First-principles data

Within DFT-PBEsol, the cesium yttrium sulfide CsYS₂ (R3̄m) is found to have a unit cell volume (hexagonal axes) of 335.4 Å³, a number of atoms in the cell of 12 and a volume per atom of 27.95 Å³.
Within DFT-PBEsol, the Cu-Ga-Sn compound CuGaSn (R3̄m) is found to have a cell volume V (hexagonal axes, 18 atoms) of 337.6 Å³.
Within hybrid DFT (HSE06), Al1 Cd4 In1 Si2 Sr2 (C2) is found to have a conventional cell volume of 482.0 Å³ and a number of atoms in the cell of 20.
Within DFT (r2SCAN), Ca2 Ge3 O8 (C2/m) is found to have a unit cell volume (Z = 2) of 303.2 Å³.
the sodium silver fluoride NaAgF₂ (Pmma) was studied in SevenNet-0 (machine-learned potential), where its unit cell volume (Z = 2) equals 118.4 Å³.
N1 O2 Pa2 (P3̄m1) was studied in DFT (r2SCAN), where its unit-cell volume equals 70.95 Å³, its number of formula units Z equals 1 and its volume per atom equals 14.19 Å³.
Al2AsSb (R3m) was studied in DFT-PBE, where its volume of the conventional unit cell (hexagonal axes) equals 325.8 Å³ and its number of formula units Z equals 3.
Within DFT (r2SCAN), SiB2O5 (P212121) is found to have a cell volume of 310.1 Å³ and a number of formula units Z of 4.
Ga4SeS5 (Cm) was studied in HSE06+D3(BJ), where its volume of the unit cell equals 396.0 Å³ and its number of formula units Z equals 2.
NaRh2Si2 (I4/mmm) was studied in DFT-PBEsol, where its conventional cell volume equals 159.6 Å³ and its number of formula units Z equals 2.
the Ti-Ir-Au-Zn compound Ti₄Ir₂Au₂Zn (I4/mmm) was studied in DFT (r2SCAN), where its volume of the conventional unit cell (18 atoms) equals 283.3 Å³.
the Co-Pd-Cu compound CoPdCu (P3m1) was studied in DFT-PBE, where its volume of the conventional unit cell equals 38.89 Å³ and its number of formula units Z equals 1.